1. orthorhombic Ga$_{2}$ZrHf (Amm2): PBEsol lowest ω$_{opt}$(Γ) (< 0 if imaginary) 99.77 cm^-1, electron-phonon interaction constant lambda 0.298, electron mean free path at room temperature 6.383 nm
2. trigonal lead metavanadate (P$\bar{3}$1m): r²SCAN harmonic average of the effective mass of holes over crystal directions 0.608 m₀
3. monoclinic Sn$_{9}$TiO$_{20}$ (C2/m), Va$_{Sn}$, 4i site at (0.4, 0, 0.9): HSE06 (0/+) CTL above the VBM 1.04 eV, (0/+) CTL below the CBM 2.23 eV, (−/0) CTL above the VBM 1.51 eV, (−/0) CTL below the CBM 1.76 eV, (3−/−) CTL above the VBM 1.95 eV, (3−/−) CTL below the CBM 1.32 eV
4. rhombohedral UPa$_{3}$O$_{8}$ (R$\bar{3}$m): r²SCAN (remark: One compound that might be among its lowest competing phases, Pa2U3O10 (structure by analogy, space group C2/m, with 15 atoms in its primitive cell), went uncalculated, so the energy above the hull may be too low) ΔE$_{hull}$ 3 meV/atom
5. cubic ZnRuCoTi (F$\bar{4}$3m), 99Ru Mössbauer spectrum: r²SCAN Ru IS vs. Ru metal -0.18 mm/s, Ru quadrupole interaction eQV_zz -0.05 mm/s, ruthenium electric field gradient (V$_{zz}$) -0.67 ×10²¹ V/m², asymmetry parameter of the electric field gradient at Ru 0.00
6. tetragonal PdB$_{2}$O$_{4}$ (I$\bar{4}$2d), Ge$_{B}$, 8d: 1.0, 0.25, 0.12: r2SCAN with HSE06 band edges (remark: further charges may be stable) PL band width W(300 K) for hole capture by the 0 state 0.54 eV
7. tetragonal In$_{5}$ZnCo$_{2}$ (P4$_{2}$/m): r²SCAN Co atomic magnetic moment μ(Co) 0.59 μ_B
8. orthorhombic MoTi$_{3}$C$_{3}$N (Amm2): GFN1-xTB (tight binding) atomic volume 9.7 Å^3/atom
9. AlSb$_{0.25}$P$_{0.75}$/GaAs heterojunction, strained to GaAs (001): HSE06+SOC valence band offset (AlSb0.25P0.75 relative to GaAs) -0.356 eV, theoretical E$_{g}$(AlSb0.25P0.75) 1.50 eV, theoretical E$_{g}$(GaAs) 1.30 eV
10. hexagonal V$_{2}$YB$_{6}$ (P6/mmm): r²SCAN Bader volume averaged over Y sites 11.3 Å³, Bader volume averaged over V sites 9.5 Å³, Bader volume averaged over B sites 9.0 Å³
11. tetragonal BiGa$_{2}$Mg$_{5}$ (I4/mcm): r²SCAN unscreened Drude ħω_p 4.16 eV, minimum unscreened plasma energy over polarizations 3.52 eV, lowest plasmon frequency 12.84 eV, plasmonic quality factor −ε$_{1}$/ε$_{2}$ at 633 nm 0.11, opaque-surface solar absorptance α$_{sol}$ 35 %, daylight transmission at 10 nm thickness 16 %
12. cubic PbRhZrLi (F$\bar{4}$3m): optB88-vdW bulk modulus B$_{0}$ 111 GPa
13. monoclinic CaRaCl$_{4}$ (P2/c): r2SCAN+rVV10 shifted to the HSE06 gap refractive index at 589 nm at 31° to the c axis 1.70, refractive index n$_{b}$ at 589 nm 1.71, n (λ = 589 nm, E at 40° to a) 1.72
14. Ag2Mg(SeO3)2 (C2/m): r²SCAN electron effective mass m$_{e}$* at 21° to [101] 0.50 m₀, electron effective mass m$_{e}$* at 6° to [10$\bar{1}$] 2.0 m₀, electron effective mass along [010] 2.9 m₀
15. orthorhombic Be$_{2}$CsPH$_{2}$ (Cmcm): r2SCAN+SOC hole-band spin splitting 0.00 meV, k-linear spin-splitting coefficient of the valence band 0.00 eV Å, conduction band spin-splitting energy 0.00 meV, spin-splitting parameter α of the conduction band 0.00 eV Å
16. rhombohedral PuAg$_{2}$KCl$_{6}$ (R$\bar{3}$): r2SCAN+rVV10 spacing between the uppermost valence band and the next one of like spin 0.14 eV, energy separation between the spin-up and spin-down valence-band maxima 1.34 eV